Zn2TaN3 (space group Cmc21), N vacancy, site 8b at 0.16 0.17 0.38, in equilibrium with the phases into which the crystal would decompose | r²SCAN with HSE06 band edges | energy of formation for net charge +3 with the electron chemical potential at the VBM -0.60 eV | energy of formation for net charge +2 with the electron chemical potential at the VBM -0.42 eV | energy of formation for net charge +1 with the electron chemical potential at the VBM 0.32 eV | energy of formation for net charge 0 with the electron chemical potential at the VBM 2.81 eV | energy of formation for net charge -1 with the electron chemical potential at the VBM 5.76 eV | energy of formation for net charge -2 with the electron chemical potential at the VBM 9.05 eV
Mg₂HfO₄ (space group #74) | DFT-PBEsol (remark: without LO-TO splitting) | top zone-centre optical mode 670 cm-1